First-principles data

## orthorhombic Zr₁₁Co₄In₉ [Cmmm]
DFT (r2SCAN) results
average Zr Bader charge: 1.14 e
average Co Bader charge: -1.33 e
average In Bader charge: -0.80 e

## tetragonal HfIr₂Pt [P4/mmm]
DFT (r2SCAN) results
bare Drude plasma energy: 5.47 eV
minimum unscreened ħω_p over polarizations: 5.10 eV
lowest plasmon excitation energy: 14.00 eV
solar absorptance of an opaque sample: 45 %
VLT (10 nm film): 26 %
spectral extent of optical hyperbolicity: 0.00 eV

## C16H12N2NiO5 [P-1]
r2SCAN+rVV10 results
linear pressure coefficient of E_g: -105 meV/GPa
calculated hydrostatic deformation potential of the gap (dE_g/dlnV): 1.25 eV
calculated direct-gap volume deformation potential a_V: 1.24 eV
d(log moment)/d(log volume): 0.01
modulus of hydrostatic compression: 11.9 GPa

## AmIF [P4/nmm]
r2SCAN+rVV10 results
abs(m_spin) on Am (SOC): 6.12 μB

## orthorhombic In₂AlF₅ [Cmcm]
r2SCAN+rVV10 results
linear pressure coefficient of E_g: -203 meV/GPa
calculated hydrostatic deformation potential of the gap (dE_g/dlnV): 2.65 eV
calculated direct-gap volume deformation potential a_V: 2.61 eV
modulus of hydrostatic compression: 13.0 GPa

## monoclinic Ba₄Au₃ [C2/m]
DFT (r2SCAN) results
average QTAIM atomic volume of Ba: 38.8 Å3
average QTAIM atomic volume of Au: 47.2 Å3

## SrAu6Zn3 [P21/c]
DFT (r2SCAN) results
DOS at E_F with SOC: 0.30 per eV per atom

## Ge3B7As3N7 [P3], neutral N vacancy, N-rich
DFT (r2SCAN) results
formation energy E_f: 7.53 eV

## PaCoGe [P63mc], (10-13) surface, no spin
DFT (r2SCAN) results
remark: may be polar
specific surface energy: 1.69 J m⁻²

## cubic IrPtAl₂ [Fm3̄m]
hybrid DFT (HSE06) results
remark: without LO-TO splitting
highest-frequency Γ mode without LO–TO splitting: 322 1/cm

## monoclinic La₂Si₂O₇ (lanthanum disilicate) [P2₁/c], mobile holes (h⁺)
r2SCAN+SOC results
peak thermoelectric power factor per relaxation time at 600 K: 14 ×10¹⁰ W/(m K² s)
peak thermoelectric power factor per relaxation time at 900 K: 16 ×10¹⁰ W/(m K² s)

## trigonal BaPbBO₃Br [P3], (0001)-plane biaxial strain: +1.2%
DFT (r2SCAN) results
V/N: 23.4 Å³/atom

## trigonal Sc₄Cr₂O₉ [P3̄c1]
r2SCAN+U results
ΔH_f: -3.37 eV atom⁻¹

## CaIn2SnTe4 [P2/m]
r2SCAN+rVV10 results
σ_abs/V for a small spherical nanoparticle in water at λ = 400–700 nm: 13 μm²/μm³
σ_abs/V for a small spherical nanoparticle in water at λ = 700–1350 nm: 6.4 μm²/μm³

## cubic Y₆ScTe₈ [Fm3̄m]
r2SCAN+rVV10 results
average QTAIM atomic volume of Y: 16.9 Å3
average QTAIM atomic volume of Sc: 12.9 Å3
average QTAIM atomic volume of Te: 42.4 Å3

## trigonal TlPu₂I₆ [P3̄1m]
r2SCAN+U results
magnetic moment at the Pu site: 5.31 μB
magnetic moment at the I site: -0.04 μB

## Bi3InO7 [C2221]
DFT (r2SCAN) results
axial strain ε_a (%) at a volume strain of 1%: 0.26
relative change in lattice constant b (%) for a volume expansion of 1%: 0.39
percent expansion of the c axis for 1% volume expansion: 0.35

## Sr2Ca2BiSbO [I4mm], at 300 K
r2SCAN+rVV10 results
lattice thermal conductivity along the a axis within a single 100 nm grain: 2.9 W/m·K
intragranular κ_lat along the b axis (grain size 100 nm): 2.9 W/m·K
lattice thermal conductivity along the c axis within a single 100 nm grain: 0.80 W/m·K

## P21/m HfTe3(001) on C2/m Lu2Si2O7(010)
r2SCAN+rVV10 results
closest atomic contact across the interface: 3.20 Å
interfacial dipole shift: 0.03 eV

## monoclinic ScCrW₄ [Cm], at 6 gigapascals
HSE12 results
density of electronic states g(E) within roughly 0.2 eV on either side of the Fermi level: 0.485 states/eV per atom

## monoclinic BiNF₃ [C2/c]
r2SCAN+rVV10 results
highest lattice vibrational frequency: 2411 1/cm
DOS-weighted average phonon frequency ω_av: 276 1/cm
Debye characteristic temperature from the first moment of the phonon spectrum: 530 K
width of the largest phonon bandgap: 1879 1/cm
zero-point energy: 51.3 meV per atom
specific isochoric heat capacity c_v at T = 298 K: 0.388 kJ/(kg K)

## triclinic La₆CrGe₂S₁₄ [P1]
DFT (r2SCAN) results
vibrational Helmholtz free energy at 50 K: 35 meV per atom
vibrational Helmholtz free energy at 100 K: 32 meV per atom
vibrational Helmholtz free energy at 200 K: 14 meV per atom
vibrational Helmholtz free energy at 298 K: -13 meV per atom
vibrational Helmholtz free energy at 600 K: -140 meV per atom
vibrational Helmholtz free energy at 1000 K: -368 meV per atom

## tetragonal BaAgS₂ [P4/mmm]
r2SCAN+rVV10 results
solar absorptance of an opaque sample: 60 %
spectral extent of optical hyperbolicity: 0.94 eV
mean imaginary dielectric constant ε₂ due to interband transitions at wavelengths of 800 to 2500 nm: 3.5

## tetragonal NbCoIrGa [I4̄m2]
DFT (r2SCAN) results
principal EFG component V_zz at the Nb site: -1.34 ×10²¹ V/m²
η of the EFG at Nb: 0.00
modulus of the niobium nuclear quadrupole coupling e²Qq/h: 10.4 MHz
highest zero-field quadrupole resonance frequency of the Nb nuclei: 1.73 MHz
principal EFG component V_zz at the Co site: -5.98 ×10²¹ V/m²
η of the EFG at Co: 0.00